Simulation summary

GaAlO₃ [#155]
functional: DFT-r2SCAN
maximum thickness-shear electromechanical coupling coefficient k²: 0.5 %
maximum e_31,f of a clamped film: 0.37 C m⁻²
largest energy harvesting figure of merit e_31,f²/ε: 1.4 GPa

14H-SiC
functional: DFT-r2SCAN
maximum thickness-shear electromechanical coupling coefficient k²: 0.0 %
maximum e_31,f of a clamped film: 0.02 C m⁻²
largest energy harvesting figure of merit e_31,f²/ε: 0 GPa

SnI₂O₆F₂ [#4]
functional: r²SCAN+rVV10 and r²SCAN
maximum thickness-shear electromechanical coupling coefficient k²: 0.8 %
maximum e_31,f of a clamped film: 0.17 C m⁻²
largest energy harvesting figure of merit e_31,f²/ε: 0.29 GPa

ZnNiFeF6 [P42nm]
functional: r²SCAN+U and HSE06
maximum thickness-shear electromechanical coupling coefficient k²: 0.0 %
maximum e_31,f of a clamped film: 0.01 C m⁻²
largest energy harvesting figure of merit e_31,f²/ε: 0 GPa

PtGeTe [#198]
functional: DFT-r2SCAN
maximum thickness-shear electromechanical coupling coefficient k²: 0.1 %
maximum e_31,f of a clamped film: 0.14 C m⁻²
largest energy harvesting figure of merit e_31,f²/ε: 0.07 GPa

MoN2 [P-6m2]
functional: DFT-r2SCAN
maximum thickness-shear electromechanical coupling coefficient k²: 3.2 %
maximum e_31,f of a clamped film: 1.22 C m⁻²
largest energy harvesting figure of merit e_31,f²/ε: 10.5 GPa

SrInAsO [#186]
functional: DFT-r2SCAN
maximum thickness-shear electromechanical coupling coefficient k²: 5.7 %
maximum e_31,f of a clamped film: 0.51 C m⁻²
largest energy harvesting figure of merit e_31,f²/ε: 2.5 GPa

CaFeSn(PO₄)₃ [#161]
functional: r²SCAN+U and HSE06
maximum thickness-shear electromechanical coupling coefficient k²: 0.1 %
maximum e_31,f of a clamped film: 0.11 C m⁻²
largest energy harvesting figure of merit e_31,f²/ε: 0.18 GPa

Cd4ZnS5 [R3m]
functional: DFT-r2SCAN
maximum thickness-shear electromechanical coupling coefficient k²: 2.8 %
maximum e_31,f of a clamped film: 0.31 C m⁻²
largest energy harvesting figure of merit e_31,f²/ε: 1.2 GPa

Zr₃Ni₄Sb₂As₂ [#121]
functional: DFT-r2SCAN
maximum thickness-shear electromechanical coupling coefficient k²: 0.1 %
maximum e_31,f of a clamped film: 0.16 C m⁻²
largest energy harvesting figure of merit e_31,f²/ε: 0.14 GPa

IrSF [#156]
functional: r²SCAN+rVV10 and r²SCAN
maximum thickness-shear electromechanical coupling coefficient k²: 1.8 %
maximum e_31,f of a clamped film: 0.50 C m⁻²
largest energy harvesting figure of merit e_31,f²/ε: 4.1 GPa

La3FeO6 [Cmc21]
functional: r²SCAN+U and HSE06
maximum thickness-shear electromechanical coupling coefficient k²: 0.5 %
maximum e_31,f of a clamped film: 0.33 C m⁻²
largest energy harvesting figure of merit e_31,f²/ε: 0.7 GPa

Cd4Al6O12S [I-43m]
functional: DFT-r2SCAN
maximum thickness-shear electromechanical coupling coefficient k²: 1.4 %
maximum e_31,f of a clamped film: 0.21 C m⁻²
largest energy harvesting figure of merit e_31,f²/ε: 0.77 GPa

Hg2BeTe3 [Cmc21]
functional: r²SCAN+rVV10 and r²SCAN
maximum thickness-shear electromechanical coupling coefficient k²: 0.8 %
maximum e_31,f of a clamped film: 0.19 C m⁻²
largest energy harvesting figure of merit e_31,f²/ε: 0.2 GPa

MgHgTe₂ [#122]
functional: r²SCAN+rVV10 and r²SCAN
maximum thickness-shear electromechanical coupling coefficient k²: 0.6 %
maximum e_31,f of a clamped film: 0.12 C m⁻²
largest energy harvesting figure of merit e_31,f²/ε: 0.12 GPa

Ni₂InSbO₆ [#146]
functional: r²SCAN+U and HSE06
maximum thickness-shear electromechanical coupling coefficient k²: 1.8 %
maximum e_31,f of a clamped film: 0.52 C m⁻²
largest energy harvesting figure of merit e_31,f²/ε: 3.0 GPa

Ba₃ThSe₇ [#44]
functional: r²SCAN+rVV10 and r²SCAN
maximum thickness-shear electromechanical coupling coefficient k²: 5.5 %
maximum e_31,f of a clamped film: 0.44 C m⁻²
largest energy harvesting figure of merit e_31,f²/ε: 1.8 GPa

MnCrTi(PO4)3 [R3c]
functional: r²SCAN+U and HSE06
maximum thickness-shear electromechanical coupling coefficient k²: 0.2 %
maximum e_31,f of a clamped film: 0.08 C m⁻²
largest energy harvesting figure of merit e_31,f²/ε: 0.07 GPa

Mg2HgCdS4 [I-42m]
functional: DFT-r2SCAN
maximum thickness-shear electromechanical coupling coefficient k²: 5.4 %
maximum e_31,f of a clamped film: 0.39 C m⁻²
largest energy harvesting figure of merit e_31,f²/ε: 1.8 GPa

CuHg₂AlTe₄ [#31]
functional: r²SCAN+rVV10 and r²SCAN
maximum thickness-shear electromechanical coupling coefficient k²: 0.4 %
maximum e_31,f of a clamped film: 0.18 C m⁻²
largest energy harvesting figure of merit e_31,f²/ε: 0.2 GPa

ScIn₃S₆ [#146]
functional: DFT-r2SCAN
maximum thickness-shear electromechanical coupling coefficient k²: 0.3 %
maximum e_31,f of a clamped film: 0.22 C m⁻²
largest energy harvesting figure of merit e_31,f²/ε: 0.3 GPa

Be₂Si₂AsP₃ [#5]
functional: DFT-r2SCAN
maximum thickness-shear electromechanical coupling coefficient k²: 0.4 %
maximum e_31,f of a clamped film: 0.20 C m⁻²
largest energy harvesting figure of merit e_31,f²/ε: 0.5 GPa

TbAgTe₂ [#113]
functional: r²SCAN+rVV10 and r²SCAN
maximum thickness-shear electromechanical coupling coefficient k²: 2.6 %
maximum e_31,f of a clamped film: 0.63 C m⁻²
largest energy harvesting figure of merit e_31,f²/ε: 2.7 GPa

ScGa₇N₈ [#8]
functional: DFT-r2SCAN
maximum thickness-shear electromechanical coupling coefficient k²: 3.2 %
maximum e_31,f of a clamped film: 0.74 C m⁻²
largest energy harvesting figure of merit e_31,f²/ε: 5.3 GPa